formula	space group	observed	functional	result
tetragonal Ca3La5 intermetallic	P4/mmm	-	r2SCAN	cohesive energy 3.24 eV per atom; total density of states (TDOS) at E_F 1.01 per eV per atom; bare Sommerfeld coefficient 19.12 mJ/(mol K²); D_calc 4.19 g cm⁻³
LaSbSe	Imm2	-	r2SCAN+rVV10	cohesive energy 5.00 eV per atom; total density of states (TDOS) at E_F 0.06 per eV per atom; bare Sommerfeld coefficient 0.39 mJ/(mol K²); D_calc 6.73 g cm⁻³; formation energy with SOC -1.758 eV per atom
tetragonal RhIn5 intermetallic	I4/mcm	-	r2SCAN	cohesive energy 3.16 eV per atom; total density of states (TDOS) at E_F 0.39 per eV per atom; bare Sommerfeld coefficient 5.52 mJ/(mol K²); D_calc 8.32 g cm⁻³
orthorhombic NbMnFe intermetallic	Imma	-	r2SCAN	cohesive energy 4.79 eV per atom; total density of states (TDOS) at E_F 0.92 per eV per atom; bare Sommerfeld coefficient 6.48 mJ/(mol K²); D_calc 8.17 g cm⁻³
hexagonal Nb2VMn3 intermetallic	P6_3/mmc	-	r2SCAN	cohesive energy 4.62 eV per atom; total density of states (TDOS) at E_F 0.79 per eV per atom; bare Sommerfeld coefficient 11.16 mJ/(mol K²); D_calc 7.63 g cm⁻³
TiNb6Mn2	C2/m	-	r2SCAN	cohesive energy 5.49 eV per atom; total density of states (TDOS) at E_F 0.99 per eV per atom; bare Sommerfeld coefficient 21.06 mJ/(mol K²); D_calc 7.81 g cm⁻³
hexagonal CoIn8 intermetallic	P-62m	-	r2SCAN	cohesive energy 2.62 eV per atom; total density of states (TDOS) at E_F 0.39 per eV per atom; bare Sommerfeld coefficient 8.19 mJ/(mol K²); D_calc 7.69 g cm⁻³
BaCa5	P-62m	-	r2SCAN	cohesive energy 2.08 eV per atom; total density of states (TDOS) at E_F 0.50 per eV per atom; bare Sommerfeld coefficient 7.02 mJ/(mol K²); D_calc 2.01 g cm⁻³
cubic NpSn3 intermetallic	Pm-3m	Sommerfeld coefficient = 242 mJ/(mol K²) (paramagnetic state, above the Neel temperature, specific heat)	r2SCAN	cohesive energy 3.88 eV per atom; total density of states (TDOS) at E_F 0.60 per eV per atom; bare Sommerfeld coefficient 5.68 mJ/(mol K²); D_calc 9.60 g cm⁻³; formation energy with SOC -0.309 eV per atom
hexagonal MgIn4Sn intermetallic	P-6m2	-	r2SCAN	cohesive energy 2.40 eV per atom; total density of states (TDOS) at E_F 0.44 per eV per atom; bare Sommerfeld coefficient 6.30 mJ/(mol K²); D_calc 6.53 g cm⁻³; formation energy with SOC 0.030 eV per atom
orthorhombic PdIn6Sn2 intermetallic	Amm2	-	r2SCAN	cohesive energy 2.90 eV per atom; total density of states (TDOS) at E_F 0.43 per eV per atom; bare Sommerfeld coefficient 9.18 mJ/(mol K²); D_calc 7.65 g cm⁻³; formation energy with SOC -0.116 eV per atom
tetragonal In	I4/mmm	cohesive energy = 57 kcal/mol, or 2.47 eV per atom (0 K, sublimation energy), Sommerfeld coefficient = 1.6 mJ/(mol K²) (tetragonal), density = 7.31 g/cm³ (A6, 298 K)	r2SCAN	cohesive energy 2.40 eV per atom; total density of states (TDOS) at E_F 0.41 per eV per atom; bare Sommerfeld coefficient 0.96 mJ/(mol K²); D_calc 7.25 g cm⁻³